DFT results

Crystal	Space group	Theory	Result
Ti2W	I4/mmm, No. 139	PET-OMAD-S (machine-learned potential)	lowest optical phonon at the zone centre (negative if imaginary) 186.2 cm⁻¹; mean linear thermal expansion coefficient at 300 K 3.805 10⁻⁶/K; mean Grüneisen parameter at 300 K 0.610; heat capacity at constant pressure at 300 K 71.04 J/(mol K); entropy at 298.15 K 105.96 J/(mol K)
Nb3Cr2Mn7	R-3m, No. 166	DFT (r2SCAN)	energy above hull 167 meV/atom; cohesive energy 3.93 eV/atom; states at Fermi level 0.62 per eV per atom; unenhanced Sommerfeld coefficient 17.5 mJ/(mol K²); density 7.26 g/cm³